Simulation summary

## NiO2 (space group P42/mnm)
rVV10 results
unit cell volume: 55.33 Å³
number of formula units Z: 2
volume per atom: 9.221 Å³

## bcc platinum
PET-OMat-S (machine-learned potential) results
cell volume: 31.56 Å³
number of atoms in the cell: 2

## InAl₃O₆ (space group R-3)
DFT (PBEsol) results
cell volume V (hexagonal axes): 303.5 Å³
number of formula units Z: 3

## MnNi₃ (space group I4/mmm)
DFT (PBEsol) results
remark: not the ground state
cell volume V (Z = 2): 85.73 Å³
volume per atom: 10.72 Å³

## ordered Cs₃AuI₀.₅Cl₁.₅ (space group C2/m)
r²SCAN+rVV10 results
unit cell volume: 1086 Å³
number of atoms in the cell: 24

## RuCuAl2 (space group Amm2)
DFT (PBEsol) results
cell volume V (Z = 6): 314.0 Å³

## ordered Hg₀.₅Zn₀.₅Se₀.₅Te₀.₅ (space group Pmn2₁)
Stillinger-Weber (force field) results
unit cell volume: 222.4 Å³
number of atoms in the cell: 8
volume per atom: 27.79 Å³

## Ni₈RuPt₇ (space group P4/mmm)
r2SCAN meta-GGA results
unit cell volume: 209.0 Å³
number of formula units Z: 1

## L10 CoNi
MEAM (force field) results
volume of the conventional unit cell (2 atoms): 22.03 Å³
volume per atom: 11.01 Å³

## iron germanium sulfide (space group Fd-3m)
DFT (PBEsol) results
conventional cell volume (56 atoms): 890.6 Å³

## ordered Cd₀.₂Zn₀.₈S (space group I-4m2)
Stillinger-Weber (force field) results
unit cell volume: 414.3 Å³
number of atoms in the cell: 20

## ordered TaSn₀.₅Si₁.₅C₃ (space group P1)
HSEsol results
conventional cell volume (12 atoms): 150.4 Å³
volume per atom: 12.54 Å³